Calculated properties

We ran r²SCAN on KPt4Ge12 (Im-3) and found that its energy of the cheapest swap of two unlike atoms is 1.23 eV.
We ran r2SCAN+rVV10 on ordered CsBr0.8Cl0.2 (I4/mmm) and found that its nearest neighbours (Cs–Cl) is 3.49 Å and its nearest neighbours (Cs–Br) is 3.57 Å.
When Ti3NbCu2 (P4mm) is calculated with r²SCAN, the largest atomic moment is 0.94 μB, the magnetisation is 0.00 T, the size of the spin polarisation at Fermi level is 0.00 % and the lead of parallel spins over the best other order is -27 meV per magnetic atom.
When B on the S site in Sr3B2S6 (C2/c) (8f lattice site located at 0.22, 0.31, 0.78) is calculated with HSE (remark: further charges may be stable), the transition level above valence band (0/-1) is 2.58 eV and the transition level below conduction band (0/-1) is 0.72 eV.
We ran r2SCANh on KRbI2O6 (Pm) and found that its calculated band gap is 3.61 eV.
When FrCm(SeO4)2 (P-3) is calculated with r²SCAN, the hole mass (in the ab plane) is 14 m_e.
We ran r²SCAN on Ba6ZnRu2O12 (C2/m) (remark: without LO-TO splitting) and found that its highest zone-center phonon is 694 cm-1.
We ran r2SCAN+rVV10 on P63/mmc V2AlC(0001) on P42/mnm SnO2(101) (remark: this method failed a lab check: work of separation) and found that its work of separation is 4.66 J/m².
When Zr2Nb3CrN6 (P3m1) is calculated with GGA-PBEsol, the magnetic moment is 0.16 μB/atom.
When Zn2Sn2SbP3 (C2) is calculated with r2SCAN+rVV10, the bulk over shear modulus is 1.77, the longitudinal sound speed is 4.89 km/s, the transverse sound speed is 2.77 km/s, the mean sound speed is 3.08 km/s, the Debye temperature is 317 K and the minimum lattice thermal conductivity is 0.69 W/(m K).
We ran r²SCAN on Ca2PtO4 (Pbam) and found that its hole mass (along b) is 1.5 m_e, its hole mass (along c) is 2.1 m_e and its hole mass (along a) is 3.6 m_e.
When Ca2Mg3Ag2 (C2/m) is calculated with r²SCAN, the unscreened plasma energy of free electrons is 5.08 eV, the least unscreened plasma energy over polarisations is 4.26 eV, the lowest plasmon is 9.02 eV, the plasmonic quality −ε1/ε2 at 633 nm is 1.4, the sunlight absorbed by an opaque piece is 21 % and the daylight through a 10 nm film is 39 %.
When Ca2TiSn2O8 (C2/m) is calculated with r²SCAN (remark: without LO-TO splitting), the highest zone-center phonon is 652 cm-1.
When electron carriers in LiBaGe2 (Pnma) is calculated with r2SCAN+SOC (remark: The undoped crystal's own electrons and holes change the coefficient by 10 μV/K or more up to 10²¹ per cm³ at 300 K, up to 10²¹ at 600 K and up to 10²¹ at 900 K, and the second set's often at heavier doping and lower temperature too. Those values, of which some even have their sign reversed, hang on the overlap, and on giving electrons and holes the same relaxation time. r2SCAN can close a real gap. HSE06 gives these bands no gap), the Seebeck coefficient at 300 K (doping 1e+18 per cm³) is 1 μV/K, the Seebeck coefficient at 300 K (doping 1e+19 per cm³) is 1 μV/K, the Seebeck coefficient at 300 K (doping 1e+20 per cm³) is 1 μV/K and the Seebeck coefficient at 300 K (doping 1e+21 per cm³) is 2 μV/K.
We ran r2SCAN+rVV10 on InGa2AsSe3 (Pmm2) and found that its shear modulus is 21 GPa and its Young's modulus is 54 GPa.
When LaIrSi (P4/nmm) is calculated with r²SCAN, the electron density of states mass is 2.6 m_e, the effective density of conduction states at 300 K is 1.1e+20 per cm³, the distance to the next conduction band is 0.00 eV, the hole mass is 0.90 m_e, the hole density of states mass is 3.1 m_e and the effective density of valence states at 300 K is 1.4e+20 per cm³.